DFT results

r2SCAN+rVV10 gives monoclinic LaNbO4(010) on cubic AlP(110) a work of separation of 0.946 J/m2, a minimum interfacial distance of 1.83 Å and an interface dipole Δ of -1.58 eV.
r2SCAN+U predicts that V4O5F7 in P1, #1 has an energy separation to the next valence band of the same spin of 0.06 eV.
r2SCAN predicts that Ca2Pt6Ge3 in P-62m, #189 has an interband contribution to ε2 at 3 eV of 14 and an interband contribution to ε2 at 5 eV of 6.1.
r2SCAN gives YAgO2 in P63/mmc, #194 (for T = 300 K) a force from third-order IFCs as % of that from second-order IFCs at classical thermal displacements of 19, a percent 4-phonon contribution to τ⁻¹ of heat-carrying phonons of 17 and a coherences' conductivity κC as a percentage of total lattice thermal conductivity of 1.
r2SCAN predicts that Bi14CrO24 in P1, #1 has a calculated smallest direct band-gap energy Eg,dir of 2.42 eV and a calculated energy gap including spin-orbit interaction of 2.41 eV.
r2SCAN gives Cd5OTe4 in I-4m2 (at 1.5 GPa) a hole effective mass (harmonic mean over directions) of 0.691 mₑ.
r2SCAN gives Sc4SiTe3 in P2/c, #13 an electric field gradient (EFG) Vzz at silicon nuclei of 0.45 ×10²¹ V/m² and an EFG asymmetry parameter η at the Si site of 0.22.
r2SCAN gives ScNiRuGa in F-43m, #216 a shear modulus of 78.3 GPa, a Young's modulus of 203 GPa, a ν of 0.30, a mass per unit volume of 8.08 g/cm³, a hydrostatic bulk modulus of 167 GPa and a Ranganathan–Ostoja-Starzewski anisotropy index of 0.08.